Computed values

Compound; Symmetry; Method; Result
Mn3Co4Al; Fmmm, orthorhombic; DFT-r2SCAN; cell volume V (32 atoms) 364.5 Å³
BaBe2P2; I4/mmm, tetragonal; LAK; "cell volume V 184.5 Å³; number of atoms in the cell 10; volume per atom 18.45 Å³"
Mo3ReO12; P31m; r2SCAN+U; "cell volume V 716.6 Å³; number of atoms in the cell 48"
OsIr2ZnGa2Ge2; Pnn2, orthorhombic; DFT-r2SCAN; cell volume V (Z = 4) 480.6 Å³
corundum-type In2O3; R-3c; DFT-HSE06; "cell volume V (hexagonal axes, 30 atoms) 380.5 Å³; volume per atom 12.68 Å³"
MoNb2N3; P6_3/mmc, hexagonal; DFT (LDA); "cell volume V 121.0 Å³; number of formula units Z 2; volume per atom 10.08 Å³"
molybdenum(III) oxide; P4/mbm, tetragonal; DFT-r2SCAN; cell volume V (20 atoms) 267.8 Å³
Bi2S2Se; Immm, orthorhombic; DFT-r2SCAN; cell volume V (10 atoms) 301.6 Å³
hafnium oxide; P4_2/nmc, tetragonal; DFT (LDA); "cell volume V 63.27 Å³; number of atoms in the cell 6"
OsBr2Cl6; P21/c; r2SCAN+rVV10; cell volume V (Z = 2) 497.7 Å³
ordered Hf1.5Ti0.5SnB2; P3m1, trigonal; DFT-PBEsol; cell volume V (10 atoms) 138.8 Å³
perfluoronaphthalene (C10F8); -; rVV10; "cell volume V 431.3 Å³; number of formula units Z 2"
AlWO4; C2/m, monoclinic; r2SCAN+rVV10; cell volume V (24 atoms) 236.2 Å³
MnPdSi; Pnma, orthorhombic; DFT-r2SCAN; cell volume V (12 atoms) 169.7 Å³
ordered Ba0.5Sr0.5; P-6m2, hexagonal; DFT-PBEsol; cell volume V (2 atoms) 109.7 Å³
K4H3Br; P-3m1; r2SCAN+rVV10; cell volume V (8 atoms) 204.2 Å³